DFT results

crystal  symmetry  system  method  result
Bi2MnRhSb  Cmmm  -  r²SCAN+rVV10  interlayer sliding barrier 4.88 meV/Å^2; interlayer sliding barrier (at the harder gap if there are two) 4.88 meV/Å^2
AlCsF6V  Imma  -  r²SCAN + spin-orbit coupling  spin magnetization μ₀M 0.26 T
Rh6Sn4B  P63/mmc  -  r2SCAN  Rh–B nearest-neighbor distance 2.08 Å; Rh–Sn nearest-neighbor distance 2.69 Å
FeMnO6Y2  P2_1/c  -  r²SCAN+U  shear modulus G 78 GPa
O1-nickel(IV) oxide  -  -  r2SCAN  net spin moment 0.00 μB/atom
BiCuO2  R-3m  -  r²SCAN + spin-orbit coupling  spin-splitting energy ΔE (VB) 0.00 meV; coefficient α of the SOC-induced valence-band spin splitting 0.00 eV Å; CB spin splitting 0.00 meV; CB spin-splitting coefficient α 0.00 eV Å
cobalt phosphosulphide  Pmn2_1  -  r2SCAN  energy separation between the two highest valence bands 0.68 eV
OsTa2  I4/mmm  (103) surface plane  r2SCAN  work function Φ 4.62 eV
Cu3InLa3  Cmcm  -  r2SCAN  bulk modulus B0 59 GPa
B2FeMnO6  P-1  (102) surface plane, top layer O, then O and MnFeB2O2, from the bulk band edges  r²SCAN+U  conduction band minimum below the vacuum level 5.91 eV
RbVN2  Fd-3m  -  PET-OMat-S+D3(BJ) (machine-learned potential)  average volume per atom 17.7 A^3/atom
Ge3Ni2PtSi3  Amm2  4 GPa  PBEsol  theoretical E_gap 0.00 eV
LaAgSe2  P-421m  -  r²SCAN+rVV10  Vzz at the Se nucleus 13.4 ×10²¹ V/m²; (Vxx − Vyy)/Vzz at the Se site 0.52
As4MgZr3  Cmmm  -  r2SCAN  unscreened free-electron (Drude) plasma energy 4.20 eV; minimum Drude plasma frequency over polarization directions 4.03 eV; lowest volume plasmon energy Ep 18.06 eV; opaque-surface solar absorptance α_sol 54 %; visible light transmission (VLT) through a 10 nm film 38 %; width of the hyperbolic frequency range 0.00 eV
In4Sc3Ti  P4/mmm  -  r2SCAN  ε1 at 633 nm 3.7; imaginary relative permittivity (2nk) at 633 nm 17
AgRh2Y4  R-3m  -  r2SCAN  unscreened free-electron (Drude) plasma energy 4.13 eV; minimum Drude plasma frequency over polarization directions 3.97 eV; lowest volume plasmon energy Ep 11.26 eV; plasmonic quality factor −ε1/ε2 at 633 nm 0.42; opaque-surface solar absorptance α_sol 45 %; visible light transmission (VLT) through a 10 nm film 40 %